Computed values

MACE-MPA-0 (machine-learned potential) predicts that L21 TiRu2Al has a volume per atom of 14.3 Å^3/atom.
r2SCAN+rVV10 predicts that Br4 Cu2 Ge1 (space group Cmmm) has a calculated density of 4.86 g/cm^3, an E_hull (compound itself excluded from the hull) of 97 meV atom⁻¹ and a cohesive energy of 2.99 eV atom⁻¹.
r2SCAN+D4 predicts that tetragonal antiperovskite Li2(OH)Cl has an enthalpy of formation of -1.84 eV atom⁻¹.
r2SCAN+rVV10 predicts that Al2 Ga1 N1 P2 (space group P3m1) has an enthalpy of formation of -0.60 eV atom⁻¹.
PBE+D3(BJ) gives S3 W1 (space group P-42_1m) an enthalpy of formation of -0.22 eV atom⁻¹.
PET-OMAD-S+D3(BJ) (machine-learned potential) gives a nanosheet of CdI2-type HfS2 (5-layer) a cleaving energy of 0.69 J/m2.
r2SCAN+U gives Ca1 F6 U1 (space group P4_2/m) a calculated density of 5.67 g/cm^3.
DFT-LDA predicts that a Nb1 Si4 Ti1(110) slab (space group F222) (film 8.3 angstroms in thickness) (remark: doubtful: it includes the strain energy of another functional's geometry) has a surface formation energy of 2.74 J/m2.
r2SCAN meta-GGA gives CaPdSn (space group Pnma) a smallest unscreened plasma frequency for any polarisation direction of 3.23 eV, an ωp (maximum over directions) of 4.15 eV, a Fermi velocity (RMS average) of 5.99 10⁵ m/s, a resistivity–MFP product of 21.0 10⁻¹⁶ Ω m², a resistivity times electron mean free path along the axis where the product is smallest of 17.6 10⁻¹⁶ Ω m² and a resistivity–mean free path product along the least favorable axis of 30.9 10⁻¹⁶ Ω m².
r2SCAN meta-GGA gives B-Ta2O5 (space group C2/c) a total (electronic + ionic) dielectric constant of 32.1. Experimentally, Ta2O5 (phase not stated) has a static permittivity of 25 (298 K, approximate).
r2SCAN meta-GGA gives La1 Pt1 Sb1 (space group F-43m) a volume per atom of 26.7 Å^3/atom.
r2SCAN+rVV10 predicts that half-Heusler ScNiBi has a calculated density of 8.78 g/cm^3, an E_hull (compound itself excluded from the hull) of -143 meV atom⁻¹ and a cohesive energy of 4.60 eV atom⁻¹.
r2SCANh gives Cl2 H1 Li1 (space group Pmn2_1) an enthalpy of formation of -1.32 eV atom⁻¹.
DFT (PBEsol) predicts that AlB2-type TiB2 (space group P6/mmm) ((0001) biaxial strain, ε∥ = -4.5%, ε⊥ = 0) has an e-ph resistivity at 300 K (I ∥ ab) of 3.730 micro-ohm cm, a c-axis resistivity due to electron-phonon scattering at 300 K of 4.614 micro-ohm cm, an electron-phonon coupling constant λ of 0.090 and an electronic mean free path at T = 300 K of 58.52 nm. Experiment gives unstrained TiB2 (C32 hexagonal, P6/mmm) a resistivity of 9 μΩ cm. Experiment gives unstrained TiB2 (P6/mmm) a resistivity of 6.5 μΩ cm (single crystal, along c, 293 K).
r2SCAN meta-GGA gives KLa4Ti3NbO15 (space group P-3) a high-frequency dielectric constant ε∞ of 5.45, a lowest optical phonon frequency ω_opt(Γ) of 48 cm⁻¹, a maximum phonon frequency ω_max at Γ (with NAC) of 833 cm⁻¹ and a mean infrared-active phonon frequency of 89 cm⁻¹.
r2SCAN meta-GGA predicts that Ir2 Na1 Si2 (space group I4/mmm) has a volume per atom of 16.3 Å^3/atom.
r2SCAN+rVV10 gives Au3 K1 Rb2 Sb2 (space group R-3m) an enthalpy of formation of -0.49 eV atom⁻¹.
DFT-LDA predicts that Nb1 Ta1 (space group P4/nmm) (lattice parameters set to TaMo values) has an average DOS within approximately ±0.2 eV of the Fermi level of 1.255 states/eV per atom and an average Fermi velocity of 5.465 10⁵ m/s.
r2SCAN+rVV10 gives Cd1 Mn1 O3 (space group R-3) a highest magnetic moment on any atom of 2.49 μB, a μ0M of 0.00 T and an energy by which FM order is favored over the best competing order of -10.2 meV per magnetic atom.
DFT (PBE) predicts that an As-for-Ge substitution (As_Ge) in C3 Ge1 Si4 (space group P-43m) (site fraction 1/4) has a lattice parameter a of 4.677 Å, a doped-site bond distance d_avg, averaged over the 4 nearest neighbours of 2.256 Å and an atomic volume change ΔΩ/Ω0 of -0.567 %.
isotropic Eliashberg theory in PBEsol predicts that In3 La1 Te4 (space group Pm-3m) has a superconducting critical temperature Tc from the isotropic Eliashberg equations of 1.7 K.
r2SCAN meta-GGA predicts that Ba2 O6 Ta1 Tl1 (space group I4/m) has a volume per atom of 14.9 Å^3/atom.
HSE06 hybrid DFT predicts that B1 Hg3 O3 (space group R-3c) has a computed E_gap of 3.67 eV.
HSE06 hybrid DFT gives ZnAl2Se2S2 (space group C2) a volume per atom of 23.0 Å^3/atom.